Simulation summary

Within PBEsol, lead cadmium tin telluride (Pb<sub>2</sub>CdSnTe<sub>4</sub>) [P4/mmm] is found to have a volume of the unit cell (Z = 1) of 250.4 Å³.
Within SevenNet-0+D3(BJ) (machine-learned potential), KSbCl<sub>4</sub> [C2/m] is found to have a volume of the unit cell of 352.6 Å³, a number of atoms in the cell of 12 and a volume per atom of 29.39 Å³.
Within r²SCAN, lutetium yttrium nitride (LuYN<sub>2</sub>) [R-3m] is found to have a volume of the unit cell (hexagonal axes) of 167.6 Å³ and a number of formula units Z of 3.
barium gold hafnium selenide (BaAu<sub>2</sub>HfSe<sub>4</sub>) [I222] was studied in r²SCAN, where its volume of the unit cell equals 467.1 Å³ and its number of formula units Z equals 2.
tetragonal Pt<sub>2</sub>Si was studied in PBE, where its volume of the unit cell (Z = 2) equals 94.75 Å³ and its volume per atom equals 15.79 Å³.
Within HSE06+D3, Te<sub>2</sub>AsPCl<sub>2</sub> [Pm] is found to have a volume of the unit cell (6 atoms) of 162.5 Å³.
Within r²SCAN, yttrium aluminum nitride (YAl<sub>4</sub>N<sub>5</sub>) [Pmn2<sub>1</sub>] is found to have a volume of the unit cell of 228.4 Å³ and a number of formula units Z of 2.
Within r²SCAN, Ba3Sr4In4 [Immm] is found to have a volume of the unit cell (Z = 2) of 935.9 Å³ and a volume per atom of 42.54 Å³.